Calculated properties

| compound | theory | remark | result | experiment |
|---|---|---|---|---|
| cubic InP(110) on tetragonal AgInS2(110), fit 2 | r2SCAN+rVV10 | not checked against measurements | valence offset (film less substrate) 0.22 eV; conduction offset (film less substrate) 0.48 eV | - |
| cubic KF(100) on orthorhombic AlGaN2(100) [wurtzite (11-20)] | r2SCAN+rVV10 with HSE06 band edges | - | valence offset (film less substrate) -6.31 eV; conduction offset (film less substrate) -2.30 eV | - |
| orthorhombic BaZnF4(110) on trigonal CaZn2P2(10-11) | r2SCAN+rVV10 with HSE06 band edges | - | valence offset (film less substrate) -4.58 eV; conduction offset (film less substrate) 1.09 eV | - |
| F-43m BP(110) on P42/mnm TiO2(110) | r2SCAN+rVV10 with HSE06 band edges | - | valence offset (film less substrate) 1.98 eV; conduction offset (film less substrate) 0.553 eV | - |
| cubic MgAl2O4(110) on orthorhombic BiInO3(100) | r2SCAN+rVV10 with HSE06 band edges | - | valence offset (film less substrate) -0.91 eV | - |
| F-43m SiC(100) on Fd-3m Si(100), fit 2 | r2SCAN+rVV10 with HSE06 band edges | - | valence offset (film less substrate) -1.13 eV; conduction offset (film less substrate) -0.0231 eV | the interface of Si with SiC (amorphous): valence band offset = 0.6 eV (in size, film, both layers hydrogenated amorphous, stoichiometric SiC, approximate, XPS) |
| tetragonal PbTiO3(210) on monoclinic Li3TaO4(001) | r2SCAN+rVV10 with HSE06 band edges | - | valence offset (film less substrate) 1.60 eV; conduction offset (film less substrate) -1.70 eV | - |
| orthorhombic Ta3N5(001) on TiO2(101) (I4_1/amd) | r2SCAN+rVV10 with HSE06 band edges | - | valence offset (film less substrate) 1.87 eV; conduction offset (film less substrate) 0.51 eV | - |